{"compound": "hexagonal intermetallic YZr3", "space_group": "No. 194", "method": "HISS", "unit-cell volume (8 atoms) [Å³]": 205.6, "volume per atom [Å³]": 25.70}
{"compound": "trigonal AlInPSb", "space_group": "No. 156", "method": "SCAN+rVV10", "unit-cell volume [Å³]": 107.2, "number of formula units Z": 1, "volume per atom [Å³]": 26.81}